amorphous Co83Nb12Ta5 / DFT-r2SCAN (remark: a learned potential made the glass; some cells are partly ordered; this method failed its lab check) / phonon thermal conductivity at 300 K: 0.84 W/m-K